r2SCAN run on TiPt8Zn2 in C2/m finished: interband ε2 at 3 eV = 18, interband ε2 at 5 eV = 6.0
r2SCAN run on Ba2Mg15In2 in R-3m finished: interband ε2 at 0.5 eV = 105, interband ε2 at 0.75 eV = 60, interband ε2 at 1 eV = 63, interband ε2 at 1.25 eV = 56, interband ε2 at 1.5 eV = 50, interband ε2 at 2 eV = 20
r2SCAN run on Ag8Zn2Ga in C2/m finished: interband ε2 at 3 eV = 5.4, interband ε2 at 5 eV = 3.5
r2SCAN run on Ca2Pd2Al in Immm finished: interband ε2 at 0.5 eV = 100, interband ε2 at 0.75 eV = 47, interband ε2 at 1 eV = 26, interband ε2 at 1.25 eV = 16, interband ε2 at 1.5 eV = 10, interband ε2 at 2 eV = 8.5
r2SCAN run on Ta2Co in I4/mcm finished: interband ε2 at 3 eV = 20, interband ε2 at 5 eV = 12
r2SCAN run on Au4In in C2/m finished: interband ε2 at 0.5 eV = 29, interband ε2 at 0.75 eV = 26, interband ε2 at 1 eV = 34, interband ε2 at 1.25 eV = 14, interband ε2 at 1.5 eV = 11, interband ε2 at 2 eV = 10
r2SCAN run on Zr2BiSb2 in P4/mbm finished: interband ε2 at 0.5 eV = 42, interband ε2 at 0.75 eV = 33, interband ε2 at 1 eV = 30, interband ε2 at 1.25 eV = 25, interband ε2 at 1.5 eV = 23, interband ε2 at 2 eV = 19
r2SCAN+rVV10 run on YScTe2 in P-3m1 finished: interband ε2 at 0.5 eV = 27, interband ε2 at 0.75 eV = 23, interband ε2 at 1 eV = 19, interband ε2 at 1.25 eV = 14, interband ε2 at 1.5 eV = 12, interband ε2 at 2 eV = 5.0
r2SCAN run on Mg2Co3Sn in R-3m finished: interband ε2 at 3 eV = 11, interband ε2 at 5 eV = 8.6
r2SCAN run on V3Cr3B4 in Amm2 finished: interband ε2 at 3 eV = 21, interband ε2 at 5 eV = 14
r2SCAN run on SrMg2Au2 in I4/mmm finished: interband ε2 at 3 eV = 3.7, interband ε2 at 5 eV = 3.6
r2SCAN run on Sc2RuGa in P4/mmm finished: interband ε2 at 3 eV = 16, interband ε2 at 5 eV = 9.7
r2SCAN run on Pt6SnTe2 in I4mm finished: interband ε2 at 0.5 eV = 57, interband ε2 at 0.75 eV = 36, interband ε2 at 1 eV = 50, interband ε2 at 1.25 eV = 37, interband ε2 at 1.5 eV = 26, interband ε2 at 2 eV = 32
r2SCAN run on TaFeCoSn in F-43m finished: interband ε2 at 0.5 eV = 8.7, interband ε2 at 0.75 eV = 15, interband ε2 at 1 eV = 13, interband ε2 at 1.25 eV = 11, interband ε2 at 1.5 eV = 10, interband ε2 at 2 eV = 32
r2SCAN+rVV10 run on Eu3CdO in Pm-3m finished: interband ε2 at 0.5 eV = 34, interband ε2 at 0.75 eV = 37, interband ε2 at 1 eV = 17, interband ε2 at 1.25 eV = 13, interband ε2 at 1.5 eV = 8.1, interband ε2 at 2 eV = 10
r2SCAN run on Sc3Au in Pnma finished: interband ε2 at 0.5 eV = 32, interband ε2 at 0.75 eV = 32, interband ε2 at 1 eV = 32, interband ε2 at 1.25 eV = 28, interband ε2 at 1.5 eV = 28, interband ε2 at 2 eV = 16
r2SCAN run on YPdCu2Ga4 in R-3m finished: interband ε2 at 3 eV = 16, interband ε2 at 5 eV = 7.6
r2SCAN run on Zr3Pd2PtGa3 in P-6 finished: interband ε2 at 0.5 eV = 31, interband ε2 at 0.75 eV = 32, interband ε2 at 1 eV = 29, interband ε2 at 1.25 eV = 29, interband ε2 at 1.5 eV = 26, interband ε2 at 2 eV = 28
r2SCAN run on MoSi2-type Ti2Zn in I4/mmm finished: interband ε2 at 0.5 eV = 12, interband ε2 at 0.75 eV = 14, interband ε2 at 1 eV = 29, interband ε2 at 1.25 eV = 29, interband ε2 at 1.5 eV = 30, interband ε2 at 2 eV = 32
r2SCAN run on La3Pt4As4 in Immm finished: interband ε2 at 0.5 eV = 37, interband ε2 at 0.75 eV = 31, interband ε2 at 1 eV = 27, interband ε2 at 1.25 eV = 18, interband ε2 at 1.5 eV = 15, interband ε2 at 2 eV = 13
r2SCAN run on Y2Pt5Cu2Ga in P4/mbm finished: interband ε2 at 0.5 eV = 61, interband ε2 at 0.75 eV = 74, interband ε2 at 1 eV = 55, interband ε2 at 1.25 eV = 40, interband ε2 at 1.5 eV = 30, interband ε2 at 2 eV = 24
r2SCAN run on Li2CeFeH8 in P2/m finished: interband ε2 at 3 eV = 2.3, interband ε2 at 5 eV = 5.1
r2SCAN run on Sr3O2F in Cmcm finished: interband ε2 at 3 eV = 0.89, interband ε2 at 5 eV = 1.2
r2SCAN run on Y3MgPd12 in P4/mmm finished: interband ε2 at 0.5 eV = 32, interband ε2 at 0.75 eV = 18, interband ε2 at 1 eV = 18, interband ε2 at 1.25 eV = 11, interband ε2 at 1.5 eV = 11, interband ε2 at 2 eV = 15